Calculated properties

| Compound | Space group | experimental value | Theory | Result |
|---|---|---|---|---|
| sodium bismuth oxide (Na₃Bi₃O₈) | #10 | - | r²SCAN+D3 | density ρ 6.18 g/cc; energy above the convex hull of competing phases 116 meV per atom |
| VO2 | Pmn21 | VO2 (P21/c): density = 4.68 g/cm³ | r²SCAN+U | density ρ 4.65 g/cc; energy above the convex hull of competing phases -10 meV per atom |
| Sr2TcRh4B4 | Fmmm | - | PBEsol | density ρ 7.78 g/cc; D(EF) 0.60 per eV per atom |
| Zr3NbN4 | P4/mmm | - | r²SCAN | density ρ 7.475 g/cc; ⟨dNN⟩ 2.245 Å; cell parameter a 3.211 Å; length of lattice vector c 9.105 Å; mean distance d_avg of the 6 nearest atoms from the Zr site 2.273 Å |
| calcium palladium chloride (CaPdCl₆) | #163 | - | r²SCAN+rVV10 | density ρ 2.89 g/cc; energy above the convex hull of competing phases -5 meV per atom; cohesion energy 3.23 eV per atom |
| Cs3Bi2Br9 | R32 | Cs3Bi2Br9 (P-3m1): density = 4.65 g/cm³ | r²SCAN+rVV10 | density ρ 4.41 g/cc; energy above the convex hull of competing phases 72 meV per atom; cohesion energy 2.84 eV per atom |
| ZrW3C4 | P63/mmc | - | PBE | density ρ 13.04 g/cc; energy above the convex hull of competing phases 50 meV per atom; cohesion energy 8.13 eV per atom; D(EF) 0.14 per eV per atom |
| sodium iron molybdenum oxide (Na₂Fe₂MoO₅) | #12 | - | r²SCAN+U | density ρ 5.16 g/cc; energy above the convex hull of competing phases 84 meV per atom |
| rubidium platinum boride (RbPt₂B₂) | #70 | - | r²SCAN | density ρ 9.98 g/cc; cohesion energy 5.06 eV per atom; D(EF) 0.22 per eV per atom |
| ordered CoTe₀.₅Se₀.₅ | #187 | - | r²SCAN+rVV10 | density ρ 7.90 g/cc; energy above the convex hull of competing phases 113 meV per atom; cohesion energy 3.91 eV per atom; D(EF) 0.58 per eV per atom |
| tantalum tin tungsten sulfide (TaSnW₂S₈) | #25 | - | PBE+D3(BJ) | density ρ 6.729 g/cc; ⟨dNN⟩ 2.452 Å; cell parameter a 3.303 Å; b-axis length 12.02 Å; length of lattice vector c 5.745 Å; mean distance d_avg of the 6 nearest atoms from the Sn site 2.570 Å |
| Lu₂Ni₄SiP₃ | #99 | - | r²SCAN | density ρ 8.61 g/cc; energy above the convex hull of competing phases 27 meV per atom; cohesion energy 5.23 eV per atom; D(EF) 0.33 per eV per atom |